CoNi3Si2 (P21/m) | r2SCAN | unit cell volume (Z = 2): 126.6 Å³
NaAu3S2 (R-3m) | r2SCAN+rVV10 | unit cell volume (hexagonal axes, Z = 3): 453.2 Å³
NiPbF6 (R-3) | PET-OMat-S (machine-learned potential) | unit cell volume (hexagonal axes, Z = 3): 351.0 Å³
AlW4 (I4/m) | HSE06 | unit cell volume: 155.7 Å³ | number of atoms in the cell: 10
NaLiTa2O6 (R32) | r2SCAN | unit cell volume (hexagonal axes, 30 atoms): 338.3 Å³
Ba2Sr8Mg (C2/m) | PBEsol | unit cell volume: 1089 Å³ | number of formula units Z: 2
Re6RuC (P-6m2) | r2SCAN | unit cell volume: 107.0 Å³ | number of atoms in the cell: 8
NbZn2Tl (P4/mmm) | vdW-DF-cx | unit cell volume (4 atoms): 67.14 Å³
In3Sb3SeTe2S6 (Cm) | PBE+D3(BJ) | unit cell volume: 754.9 Å³ | number of formula units Z: 2 | volume per atom: 25.16 Å³
Ti3NbPdPt (I4/mmm) | PET-OMAD-S (machine-learned potential) | unit cell volume: 377.5 Å³ | number of atoms in the cell: 24
TaAs (P-6m2) | r2SCAN+rVV10 | unit cell volume: 34.38 Å³ | number of formula units Z: 1
N4S5 (P21) | r2SCAN+D3(BJ)-ATM | unit cell volume: 355.1 Å³ | number of atoms in the cell: 18
Zr4AgAu3Zn8 (Imm2) | r2SCAN | unit cell volume (32 atoms): 541.9 Å³
WTeO6 (P-3m1) | r2SCAN+U | unit cell volume (24 atoms): 336.0 Å³ | volume per atom: 14.00 Å³
bcc titanium | r2SCAN | unit cell volume (2 atoms): 34.41 Å³
Ca(ClO2)2 (calcium chlorite) (C2/m) | r2SCAN+rVV10 | unit cell volume (Z = 2): 195.7 Å³